Simulation summary

Q: What does PET-OMAD-S (machine-learned potential) give for AgCu₈ in I4/mmm (+2.4% biaxial strain in the (001) plane, other dimensions held)?
A: The lowest optical phonon at the zone centre (negative if imaginary) is 57.23 cm⁻¹.

Q: What does r²SCAN+rVV10 give for Y₂SnAs in Cmcm?
A: The interband ε2 (3 eV) is 14 and the interband ε2 (5 eV) is 8.7.